PBEsol run on NbB2 (niobium diboride) (R-3m, rhombohedral) finished: bulk modulus B = 244 GPa
SevenNet-0 (machine-learned potential) run on SrNiCu2 (R-3m, rhombohedral) finished: bulk modulus B = 60 GPa